half-Heusler PdYSb, N<sub>Sb</sub>, in the growth that favours it most | r²SCAN with HSE06 band edges | formation energy ΔE<sub>f</sub> with the Fermi level at the center of the bandgap: 4.09 eV
beta-Ga2O3 (C2/m), Cr on Ga's site, site 4i at 0.34 0 0.19, in the growth that favours it most | r²SCAN with HSE06 band edges | formation energy ΔE<sub>f</sub> with the Fermi level at the center of the bandgap: -0.03 eV
ZnCd<sub>2</sub>Te<sub>3</sub> (Cc), V<sub>Cd</sub>, site 4a at 0 0.08 0, in the growth that favours it most | r²SCAN+rVV10 with HSE06 band edges (remark: further charges may be stable) | formation energy ΔE<sub>f</sub> with the Fermi level at the center of the bandgap: 0.89 eV
ReO3-type ScF<sub>3</sub>, Ti<sub>Sc</sub>, in the growth that favours it most | r²SCAN with HSE06 band edges | formation energy ΔE<sub>f</sub> with the Fermi level at the center of the bandgap: -1.06 eV
Ge<sub>5</sub>Si<sub>11</sub> (P1), C<sub>Ge</sub>, site 1a at 0 0 0, in the growth that favours it most | r²SCAN with HSE06 band edges | formation energy ΔE<sub>f</sub> with the Fermi level at the center of the bandgap: 2.29 eV
BiIr2Ti2As (#6), carbon-for-arsenic substitution (CAs), 1a site (0.99, 0, 0.51), most favorable growth conditions for the defect | r²SCAN with HSE06 band edges (remark: further charges may be stable) | formation energy ΔE<sub>f</sub> with the Fermi level at the center of the bandgap: 4.98 eV
LaKS<sub>2</sub> (R-3m), K<sub>i</sub>, in the growth that favours it most | r²SCAN+rVV10 with HSE06 band edges | formation energy ΔE<sub>f</sub> with the Fermi level at the center of the bandgap: 0.27 eV
TiBa<sub>2</sub>S<sub>4</sub> (P2<sub>1</sub>/m), F<sub>S</sub>, site 4f at -0.01 0.01 0.72, in the growth that favours it most | r²SCAN+rVV10 with HSE06 band edges (remark: further charges may be stable) | formation energy ΔE<sub>f</sub> with the Fermi level at the center of the bandgap: 0.89 eV
Sr4Se3S (R-3m), Cr on Sr's site, site 6c at 0 0 0.13, in the growth that favours it most | r²SCAN+rVV10 with HSE06 band edges | formation energy ΔE<sub>f</sub> with the Fermi level at the center of the bandgap: 1.48 eV
InBiBa<sub>2</sub>Se<sub>5</sub> (Cmc2<sub>1</sub>), Sn<sub>Bi</sub>, in the growth that favours it most | r²SCAN+rVV10 with HSE06 band edges | formation energy ΔE<sub>f</sub> with the Fermi level at the center of the bandgap: 0.32 eV
Cd<sub>3</sub>TeS<sub>2</sub> (Fdd2), S<sub>i</sub>, in the growth that favours it most | r²SCAN+rVV10 with HSE06 band edges | formation energy ΔE<sub>f</sub> with the Fermi level at the center of the bandgap: 1.55 eV
Sc2Se3 (Fddd), Zn on Sc's site, site 16g at 0.12 0.12 0.04, in the growth that favours it most | r²SCAN with HSE06 band edges | formation energy ΔE<sub>f</sub> with the Fermi level at the center of the bandgap: 0.84 eV
DyPSe3S (P-1), F on Se's site, site 2i at 0.07 0.04 0.73, in the growth that favours it most | r²SCAN+rVV10 with HSE06 band edges | formation energy ΔE<sub>f</sub> with the Fermi level at the center of the bandgap: 1.38 eV
ZnSrO<sub>2</sub> (Pnma), Dy<sub>Sr</sub>, in the growth that favours it most | r²SCAN with HSE06 band edges | formation energy ΔE<sub>f</sub> with the Fermi level at the center of the bandgap: 0.06 eV
chalcopyrite-ordered GaInAs<sub>2</sub>, V<sub>As</sub>, in the growth that favours it most | r²SCAN+rVV10 with HSE06 band edges (remark: further charges may be stable) | formation energy ΔE<sub>f</sub> with the Fermi level at the center of the bandgap: 1.90 eV
CaBr<sub>2</sub>·6H<sub>2</sub>O (P321), Tm<sub>Ca</sub>, in the growth that favours it most | r²SCAN+rVV10 with HSE06 band edges | formation energy ΔE<sub>f</sub> with the Fermi level at the center of the bandgap: 1.65 eV